RbNbS3 (space group Cmc21) / r²SCAN+rVV10 / main component Vzz of the EFG tensor at Rb: 1.77 ×10²¹ V/m² / Rb quadrupolar asymmetry parameter ηQ: 0.27 / abs(CQ) for Rb: 5.72 MHz / highest zero-field quadrupole resonance frequency of the Rb nuclei: 2.90 MHz / main component Vzz of the EFG tensor at Nb: 8.59 ×10²¹ V/m² / Nb quadrupolar asymmetry parameter ηQ: 0.07
Y2O2(O2) (space group C2/m) / r2SCAN / main component Vzz of the EFG tensor at Y: 1.68 ×10²¹ V/m² / Y quadrupolar asymmetry parameter ηQ: 0.30